Calculated properties

SevenNet-l3i5+D3(BJ) (machine-learned potential) run on tetragonal CsNaHgO₂ (I4mm) (remark: without LO-TO splitting) finished: highest optical phonon frequency at Γ = 628 cm⁻¹
r²SCAN run on EuFe4P12 (Im-3) (remark: without LO-TO splitting) finished: highest optical phonon frequency at Γ = 420 cm⁻¹
r²SCAN+U run on tetragonal Ba₂SnVO₆ (I4/mmm) (remark: without LO-TO splitting) finished: highest optical phonon frequency at Γ = 754 cm⁻¹
PBE0 run on rhombohedral KBrCl₂ (R3̄m) (remark: without LO-TO splitting) finished: highest optical phonon frequency at Γ = 285 cm⁻¹